DFT results

Calculations on Zn3BeTe4 (I-42m) (temperature: 300) with Boltzmann equation in r2SCAN+rVV10 yield a r²SCAN+rVV10 κl,avg at T = 300 K of 15.8 W/m-K, a 300 K lattice thermal conductivity (LTC) in the lowest-κ direction from r2SCAN Boltzmann transport calculations of 15.17 W/m-K, a r2SCAN Boltzmann-transport lattice thermal conductivity anisotropy (highest/lowest direction) at 300 K of 1.07, a mean relative phonon linewidth at 300 K (BTE, r2SCAN) of 0.69 % and a proportion of κL due to wave-like phonon tunnelling at 300 K (Boltzmann equation, r2SCAN) of 0.56 %.
With Boltzmann equation in r2SCAN+rVV10, we obtain for Mg3VSe4 (Pm-3m) (temperature: 300) (remark: without scattering by spins) a r²SCAN+rVV10 κl,avg at T = 300 K of 15.4 W/m-K, a 300 K lattice thermal conductivity (LTC) in the lowest-κ direction from r2SCAN Boltzmann transport calculations of 15.40 W/m-K and a r2SCAN Boltzmann-transport lattice thermal conductivity anisotropy (highest/lowest direction) at 300 K of 1.00.
With Boltzmann equation in r2SCAN+rVV10, we obtain for AgHg2GaTe4 (I-42m) (temperature: 300) a r²SCAN+rVV10 κl,avg at T = 300 K of 0.52 W/m-K, a 300 K lattice thermal conductivity (LTC) in the lowest-κ direction from r2SCAN Boltzmann transport calculations of 0.41 W/m-K, a r2SCAN Boltzmann-transport lattice thermal conductivity anisotropy (highest/lowest direction) at 300 K of 1.41, a mean relative phonon linewidth at 300 K (BTE, r2SCAN) of 7.00 % and a proportion of κL due to wave-like phonon tunnelling at 300 K (Boltzmann equation, r2SCAN) of 17.79 %.